First-principles data

formula  space group  functional  remark  total magnetic moment per formula unit [μ_B]
La3Ga5O12  Ia-3d  r2SCAN  -  0.00
ZrAu2Zn  #225  r2SCAN  -  0.00
ZnScAlO4  #160  r2SCAN  -  0.00
Pb2TiMnO6  #123  PBEsol  another spin order may be lower  3.01